crystal	symmetry	system	theory	remark	surface energy [J/m²]
NaNd(CO3)2	Pmc21, no. 26	(001) slab	r2SCAN+rVV10	-	0.81
BeMoN2	P63mc, no. 186	(0001) slab	r2SCAN	may be polar	2.33
Sm2Mg2NiCuBi4	R3m, no. 160	(01-18) slab, spin-unpolarized	r2SCAN+rVV10	-	0.88
VH2	I4/mmm, no. 139	(101) slab, outermost layer H, subsurface V	r2SCAN	-	1.00
MgAu2F8	P21/c, no. 14	(001) slab, outermost layer F, subsurface F and Au	r2SCAN	-	0.43
ReTeSe	F-43m, no. 216	(111) slab	r2SCAN+rVV10	may be polar	1.01
Mg2HgO3	P-3m1	(10-12) surface	r2SCAN	-	0.75
AgTaO3	R-3c	(01-18) surface	r2SCAN	-	1.00
CuRu3O12	R3c, no. 161	(11-20) slab	r2SCAN+U	perhaps lowered by a distortion	0.09
Zn4Se3S	I-42m, no. 121	(001) slab	r2SCAN	-	0.63
CaTiO3	R3c, no. 161	(10-14) slab	r2SCAN	-	1.34
tetragonal BaO2	-	(100) slab, 20.8-Å-thick slab	HSE06	-	1.02
wurtzite-derived Mg2PN3	-	(010) slab	r2SCAN	-	1.64
Sr5Ge2P6	Pbam, no. 55	(100) slab, outermost layer a half layer of Sr, subsurface P	r2SCAN+rVV10	-	0.70
Ca2PdZn2	Immm, no. 71	(001) slab	r2SCAN	-	0.63
BaTa2O6	Pmma, no. 51	(100) slab, outermost layer a half layer of BaO, subsurface O	r2SCAN	-	0.93
La3Ti2Ge2Si2N11	P42bc	(111) surface	r2SCAN	may be polar	1.91
Mg2MoO4	P4122, no. 91	(101) slab	r2SCAN+U	-	1.61
CuP2O6	C2/c, no. 15	(10-2) slab	r2SCAN+U+rVV10	-	0.97
LiZnInF6	P321, no. 150	(10-11) slab	r2SCAN	-	0.62
PtPd3Cu3	R-3, no. 148	(10-11) slab, 11.0-Å-thick slab	SevenNet-l3i5 (machine-learned potential)	-	1.46
YSc8	I4/mmm	(110) surface, 6.9 Å film	r2SCAN	-	1.24
Zr3Ta2N4	P63/mmc, no. 194	(10-10) slab	r2SCAN	-	2.39
La3ONSe2	C2/m	(001) surface, ending in Se over La	r2SCAN	-	0.52